Computed values

Crystal; Symmetry; Theory; Average unscreened plasma frequency [eV]
Sb₃Se₂; R-3m; r²SCAN+rVV10, from the Fermi surface; 4.13
ZrTe; P-6m2; r²SCAN, from the Fermi surface; 1.04